Task: estimate the r2SCAN meta-GGA result for Y10Ge3As3 (P-62m).
Answer: number of interstitial electrons per formula unit 0.80